Within r²SCAN+rVV10, TlCaBrCl2 (Cmcm) is found to have a unit-cell volume of 576.0 Å³ and a number of atoms in the cell of 20.
AgTi4Se8 (F-43m) was studied in r2SCAN, where its unit-cell volume equals 1202 Å³ and its number of atoms in the cell equals 52.
Within r2SCAN, SrY3HfN5 (P2_1/m) is found to have a unit-cell volume of 1162 Å³, a number of formula units Z of 8 and a volume per atom of 14.52 Å³.
Ir3Ni (P4/mmm) was studied in PBEsol, where its unit-cell volume equals 52.69 Å³ and its number of formula units Z equals 1.
magnesium tetraboride (Pnma) was studied in PBEsol, where its unit-cell volume (20 atoms) equals 176.6 Å³.
NaSr2AsCl2 (P-6m2) was studied in MACE-MPA-0 (machine-learned potential), where its unit-cell volume equals 182.3 Å³, its number of formula units Z equals 1 and its volume per atom equals 30.39 Å³.
Sc2HfN (R-3m) was studied in r2SCAN, where its unit-cell volume (hexagonal axes, Z = 6) equals 425.5 Å³.
Within LDA, Li2NaAs (Fm-3m) is found to have a unit-cell volume (Z = 4) of 246.5 Å³ and a volume per atom of 15.41 Å³.
WZ indium monophosphide was studied in SCAN, where its unit-cell volume equals 101.9 Å³ and its number of atoms in the cell equals 4.
Fe7V3O16 (Cm) was studied in r²SCAN+U, where its unit-cell volume equals 557.4 Å³, its number of atoms in the cell equals 52 and its volume per atom equals 10.72 Å³.
GaBAsSb (Pmm2) was studied in PBEsol, where its unit-cell volume (Z = 1) equals 81.16 Å³.
Within r2SCAN, cotunnite hafnium(IV) oxide (Pnma) is found to have a unit-cell volume (Z = 4) of 118.9 Å³.
YSc4InN6 (Cm) was studied in r²SCAN+rVV10, where its unit-cell volume (24 atoms) equals 291.9 Å³.
Within r²SCANh, K8Ta7MoO23N (P4mm) is found to have a unit-cell volume of 507.6 Å³ and a number of formula units Z of 1.
Si16Sb8As30Te9 (P-3) was studied in r²SCAN+rVV10, where its unit-cell volume equals 1675 Å³ and its number of atoms in the cell equals 63.
Ni2GaAl (P-6m2) was studied in r2SCAN, where its unit-cell volume equals 165.8 Å³ and its number of formula units Z equals 3.
Within r²SCAN+rVV10, Ba2RuRhSi2 (P-4m2) is found to have a unit-cell volume of 167.0 Å³ and a number of formula units Z of 1.
Ag2ZnSnTe4 (I-4) was studied in HSE06, where its unit-cell volume equals 518.9 Å³ and its number of formula units Z equals 2.
Within HSE06, MgZnO2 (P4/mmm) is found to have a unit-cell volume of 38.12 Å³ and a number of formula units Z of 1.
LiNbPtCd (F-43m) was studied in r2SCAN, where its unit-cell volume equals 255.9 Å³ and its number of formula units Z equals 4.
Within LDA, Sr3S2Se (P-3m1) is found to have a unit-cell volume (6 atoms) of 161.6 Å³.
Within MACE-MPA-0 (machine-learned potential), LiPbCoH6 (P3m1) is found to have a unit-cell volume (9 atoms) of 88.88 Å³.
Within r2SCAN, Y2CuGe4O12 (P-1) is found to have a unit-cell volume of 251.2 Å³ and a number of atoms in the cell of 19.
Within HSE06, InAl5As3P3 (P3m1) is found to have a unit-cell volume (Z = 1) of 270.2 Å³.
CuSbH4 (Cmmm) was studied in LDA, where its unit-cell volume (12 atoms) equals 120.8 Å³ and its volume per atom equals 10.07 Å³.
Within MACE-MPA-0 (machine-learned potential), MoOs2Al (Fm-3m) is found to have a unit-cell volume (Z = 4) of 227.4 Å³.
SnPt3Se8 (P-3m1) was studied in r²SCAN+D3(BJ), where its unit-cell volume equals 267.3 Å³ and its number of atoms in the cell equals 12.
In4SiO8 (C2/m) was studied in PBEsol, where its unit-cell volume equals 337.2 Å³ and its number of formula units Z equals 2.
Al2Co5Ni (I4/mmm) was studied in PBEsol, where its unit-cell volume equals 175.3 Å³, its number of formula units Z equals 2 and its volume per atom equals 10.95 Å³.
Within PET-OMat-S+D3(BJ) (machine-learned potential), willemite-II trisilicon tetranitride is found to have a unit-cell volume (Z = 4) of 268.4 Å³.
WMoRh2 (P4/mmm) was studied in LDA, where its unit-cell volume equals 56.40 Å³ and its number of atoms in the cell equals 4.
LiAlTe2 (Amm2) was studied in r²SCAN+D3(BJ)-ATM, where its unit-cell volume (Z = 2) equals 212.9 Å³ and its volume per atom equals 26.61 Å³.